DFT results

Q: What does r2SCAN give for Al2 Ba1 O7 Sb2 (space group R32, no. 155)?
A: The maximum e33 over all directions is 0.26 C/m², the longitudinal piezoelectric d constant maximised over direction is 3.8 pC/N, the highest shear-mode piezoelectric charge coefficient is 7.6 pC/N, the absolute hydrostatic piezoelectric constant dh is 0.0 pC/N, the maximum g33 over all directions is 45.7 mV m/N and the highest electromechanical coupling constant K² (thickness mode) is 0.7 %.

Task: estimate the PET-OMAD-S (machine-learned potential) result for NiRu7 (space group P-6m2) (-1% biaxial strain in the (10-10) plane).
Answer: elastic strain energy 5.102 meV/atom and average of the two in-plane principal stresses (tension taken as positive) -6.375 GPa

Task: estimate the r2SCAN+rVV10 result for CaLa4S5 (space group I4/m).
Answer: average Ca Bader charge 1.46 e, average La Bader charge 1.59 e and average S Bader charge -1.56 e

Task: estimate the r2SCAN+rVV10 result for Ca(SCN)2·4H2O (space group P3_221, no. 154).
Answer: root mean square atomic displacement (N, ∥ c, 298 K) 0.165 Å, root-mean-square displacement of nitrogen perpendicular to the c axis at 298 K 0.190 Å, root mean square atomic displacement (H, ∥ c, 298 K) 0.229 Å, root-mean-square displacement of hydrogen perpendicular to the c axis at 298 K 0.208 Å, root mean square atomic displacement (S, ∥ c, 298 K) 0.165 Å and root-mean-square displacement of sulfur perpendicular to the c axis at 298 K 0.154 Å

Q: What does r2SCAN give for the Y-Ir-Pd compound Y2IrPd (space group Fm-3m, no. 225)?
A: The average volume per atom is 20.6 Å³/atom.

Task: estimate the MN12-SX result for C12H24N2Te2 (space group P-1, no. 2).
Answer: calculated energy band gap 1.73 eV

Task: estimate the r2SCAN result for ordered ZnTe0.75Se0.25 (space group P-43m, no. 215).
Answer: RMS displacement per Cartesian direction of Zn atoms at 0 K 4.9 pm, RMS displacement per Cartesian direction of Zn atoms at 300 K 11.9 pm, RMS displacement per Cartesian direction of Se atoms at 0 K 4.3 pm, RMS displacement per Cartesian direction of Se atoms at 300 K 10.1 pm, RMS displacement per Cartesian direction of Te atoms at 0 K 3.9 pm and RMS displacement per Cartesian direction of Te atoms at 300 K 10.1 pm

Task: estimate the Boltzmann equation in PET-MAD, on a structure that the potential relaxed and DFT didn't result for MgSiN2 (space group Pna21) (temperature: 300).
Answer: proportion of lattice thermal conductivity due to interband phonon tunnelling at 300 K (Boltzmann transport, machine-learned interatomic potential) 0.69 %, MLIP-BTE ratio of four-phonon to total scattering for heat-conducting modes at T = 300 K 1.9 %, mean free path above which phonons carry half of the heat at 300 K (Boltzmann transport, machine-learned potential) 181.3 nm, κ_lat (a axis, 300 K, MLIP-BTE) 46.42 W m-1 K-1, bb component of the lattice thermal conductivity tensor at 300 K (BTE with MLIP force constants) 49.73 W m-1 K-1 and phonon thermal conductivity along the c axis at 300 K from the BTE with an ML potential 49.53 W m-1 K-1

Q: What does HSE06 give for double perovskite Ba2YSbO6 (under +2.25% shear between [110] and [001])?
A: The mean distance to the closest neighbouring atom is 2.201 Å, the shortest Y nearest-neighbour distance is 2.219 Å and the distance from Y to its farthest first-shell neighbor is 2.220 Å.

Task: estimate the r2SCAN+U, scaled to measurement result for cubic SrF2.
Answer: r2SCAN+U-derived photon energy of Mn(II) emission 2.39 eV

Q: What does PBEsol give for the Y-Ag-Ga compound YAgGa (space group P-6m2, no. 187)?
A: The elastic stiffness coefficient c33 is 106.8 GPa, the elastic stiffness coefficient c44 is 40.80 GPa, the highest Gamma-point phonon wavenumber of the calculated cell is 195.7 cm^-1, the polarization-averaged intraband plasma energy is 3.615 eV, the ab-plane unscreened plasma frequency is 3.384 eV and the unscreened plasma frequency along c is 4.037 eV.

Task: estimate the r2SCAN result for Ca2 S1 Se1 (space group R-3m, no. 166).
Answer: high-frequency relative permittivity 4.85, ε0 − ε∞ 6.16, optical refractive index 2.20, linear birefringence 0.006, optical reflectivity at photon energies below Eg 0.141 and electronic polarizability αe 13.2 Å³ per formula unit